Simulation summary

Q: What does r2SCAN+rVV10 give for the random-alloy phase of Zn(In0.75Al0.25)2Te4 (I-4)?
A: The mixing enthalpy is 2.0 meV/atom, the enthalpic interaction parameter is 0.038 eV per shared site, the theoretical density is 5.53 g/cc and the excess volume relative to Vegard's law is 0.0 %.

Q: What does r²SCAN give for zinc-blende ZnS (absolute temperature 300 K)?
A: The median phonon MFP for thermal transport is 290 nm, the median group velocity vg of the heat carriers is 2.7 km/s and the median lifetime of heat-carrying phonons is 100 ps.

Task: estimate the HSE result for Pb2Gd2O7 pyrochlore.
Answer: computed VBM–CBM gap 2.26 eV

Task: estimate the r2SCAN+U result for GeWO4 (C2/c).
Answer: me* 1.80 m_e

Q: What does r2SCAN+rVV10 give for Rb4BiF (Cmcm)?
A: The a-axis hole effective mass is 0.56 m_e, the hole effective mass along b is 2.2 m_e and the effective hole mass along the crystallographic c axis is 3.3 m_e.

Task: estimate the r²SCAN result for CaLaZn3In (P3m1).
Answer: DOS within ~0.2 eV of EF 0.719 states/eV per atom, polycrystalline shear modulus in the Voigt-Reuss-Hill approximation 29.39 GPa, aggregate Young's modulus Y (VRH) 73.70 GPa, elastic stiffness constant C11 105.4 GPa, elastic stiffness constant C12 37.49 GPa and elastic stiffness constant C13 31.19 GPa

Q: What does r2SCAN+rVV10 give for Y4Sb2AsTe (P2/m)?
A: The 11 component of the elastic stiffness tensor in Voigt notation is 128 GPa, the 12 component of the elastic stiffness tensor in Voigt notation is 35.1 GPa, the 13 component of the elastic stiffness tensor in Voigt notation is 49.4 GPa, the 22 component of the elastic stiffness tensor in Voigt notation is 128 GPa, the 23 component of the elastic stiffness tensor in Voigt notation is 49.9 GPa and the 33 component of the elastic stiffness tensor in Voigt notation is 113 GPa.

Q: What does r2SCAN+rVV10 give for C5H10N2O (Cc)?
A: The per-atom electron population of the occupied N(2p) states is 3.6 and the centroid of the occupied N 2p PDOS (E_VBM = 0) is -4.83 eV.

Q: What does r2SCAN+U give for CrIrF6 (R-3) (absolute temperature 300 K)?
A: The cubic anharmonic force as a percentage of the harmonic force at classical thermal displacements is 17, the percent 4-phonon contribution to τ⁻¹ of heat-carrying phonons is 7 and the percentage of κ_lat carried by phonon coherences is 2.

Q: What does r²SCAN give for SrPdO3 (P6_3mc)?
A: The orientationally averaged effective hole mass (harmonic average) is 2.408 m_e and the largest normal-mode wavenumber at the simulation cell's Brillouin-zone center is 632.3 cm⁻¹.

Task: estimate the r²SCAN result for OsSi (Pm-3m).
Answer: bulk modulus 319 GPa

Q: What does r²SCAN give for Ti3FeAl3Si2 (P-62m) (remark: metallic, and in good metals electrons carry most of the heat)?
A: The Pugh's ductility index (B/G) is 1.63, the longitudinal sound velocity vL is 7.55 km/s, the speed of sound (transverse waves) is 4.39 km/s, the Debye sound velocity vD is 4.87 km/s, the Debye characteristic temperature is 591 K and the theoretical minimum κL is 1.5 W/(m·K).

Q: What does r2SCAN+rVV10 give for C18H12Br2 (P21/c)?
A: The me* is 1.80 m_e.

Task: estimate the r²SCAN result for Ca2Ge3O8 (C2/m) (absolute temperature 300 K).
Answer: κL ∥ a (within one 100 nm grain) 4.1 W/(m·K), κL along b in a single 100 nm grain 4.7 W/(m·K) and lattice contribution to the thermal conductivity along c within one grain of size 100 nm 6.1 W/(m·K)

Q: What does rev-vdW-DF2 give for Nb substituting for Zr (site 2 of 3) in Zr3S2Te4 (P3m1) (1 in 12) (remark: doubtful)?
A: The DOS within ~0.4 eV of EF is 0.355 states/eV per atom.

Task: estimate the HSE result for Hf6ZrTiN2 (Fm-3m).
Answer: aggregate compressional wave velocity VP 4.838 km/s, shear sound speed (polycrystalline) 2.766 km/s and Debye temperature ΘD from the average sound velocity 348.9 K

Q: What does r2SCAN+U give for Sr7CaMn4Fe4O24 (R3m)?
A: The cell volume per atom is 11.2 Å3/atom.

Task: estimate the r2SCAN+rVV10 result for Cs3Ca2PaTe6 (C2/m).
Answer: hole effective mass mh* at 3° from the (100) normal 1.9 m_e, hole effective mass along b 2.0 m_e and mh at 3° to [001] 3.6 m_e

Task: estimate the HSE result for Y2CrTiO6 (P2_1/c).
Answer: computed VBM–CBM gap 2.15 eV

Task: estimate the r²SCAN result for Nb2RhPt (I4/mmm).
Answer: lightness (L*) 84, CIELAB a* -2, b* 4 and CIELAB chroma C* 5

Q: What does r²SCAN give for Pd3Zn5 (Fmmm)?
A: The per-atom electron population of the occupied Pd(4d) states is 9.6, the occupied Pd 4d band center relative to the Fermi level is -3.38 eV, the per-atom electron population of the occupied Zn(3d) states is 10 and the occupied Zn 3d band center relative to the Fermi level is -7.68 eV.

Task: estimate the MS-PBEl result for BaFe2PAs (I4mm).
Answer: cell volume per atom 18.6 Å3/atom

Task: estimate the r2SCAN with HSE06 band edges result for P on Si's site in parawollastonite (CaSiO3) (P21/c) (site 4e at 0.23 0.16 0.91, in the growth that favours it most).
Answer: defect formation energy of the +1 charge state for EF at the valence band edge -3.20 eV and defect formation energy of the -1 charge state for EF at the valence band edge 7.12 eV

Task: estimate the optB88-vdW result for 2H β-gallium selenide.
Answer: theoretical density 4.84 g/cc and decomposition energy (negative if stable) -68 meV/atom
When GaSe (P63/mmc) is measured, the density is 5.03 g/cm³ (hexagonal).

Q: What does r²SCAN give for glassy Ca–Ti–La (68 at.% Ca, 20 at.% Ti and 12 at.% La) (remark: a learned potential made the glass; the alloy has partly unmixed; some cells are partly ordered; this method failed its lab check)?
A: The thermal conductivity at 600 K is 10.5 W/(m·K).

Q: What does GGA-PBEsol give for TiTaInC (P-6m2) (remark: without LO-TO splitting)?
A: The highest-frequency Γ mode without LO–TO splitting is 664 cm⁻¹.

Task: estimate the r²SCAN result for La3Co7B2 (C2/m).
Answer: minimum Co–B interatomic distance 2.04 angstrom, shortest Co–Co bond length 2.48 angstrom and minimum La–Co interatomic distance 2.91 angstrom

Q: What does r²SCAN give for NiRh5Al4 (P4/mmm)?
A: The average atomic basin volume of nickel from Bader analysis is 10.4 Å3, the average atomic basin volume of rhodium from Bader analysis is 20.1 Å3 and the average atomic basin volume of aluminum from Bader analysis is 5.0 Å3.

Q: What does r2SCAN + spin-orbit coupling give for Hf3Fe2Ir (P4/mmm)?
A: The orbital magnetic moment of iron with spins along c is 0.027 μB.

Task: estimate the r²SCAN result for Ac2OS2 (P2_1/c).
Answer: minimum Ac–O interatomic distance 2.46 angstrom and minimum Ac–S interatomic distance 3.02 angstrom

Q: What does r2SCAN with HSE06 band edges give for a native O interstitial (O_{i}) in Bi2W2O9 (Pbcn) (remark: further charges may be stable)?
A: The double donor level (+/2+) above Ev is 0.74 eV, the double donor level (+/2+) below Ec is 2.83 eV, the donor level (0/+) above Ev is 1.17 eV, the donor level (0/+) below Ec is 2.40 eV, the transition level (2−/0) above Ev is 2.08 eV and the transition level (2−/0) below Ec is 1.49 eV.

Task: estimate the r2SCAN with HSE06 band edges result for Fe at the Mg position (FeMg) in Sr3Mg2Cu2As4 (P-3m1).
Answer: zero-phonon line for hole capture in charge state -1 0.55 eV, structural relaxation energy after a defect of charge -1 captures a hole 0.32 eV, mean phonon energy ħω for hole capture at q = -1 13 meV, lower limit on the Huang–Rhys factor for hole capture by a center of charge -1 25.1 and crossing-point barrier for nonradiative multiphonon hole capture by the center in charge state -1 0.04 eV